* rhombohedral platinum disulfide (PtS2) in R-3m, As atom occupying a S lattice site (AsS): DD-RSH-CAM E(+/0) - E_VBM 0.19 eV, E_CBM - E(+/0) 1.54 eV, E(0/-) - E_VBM 0.71 eV, E_CBM - E(0/-) 1.01 eV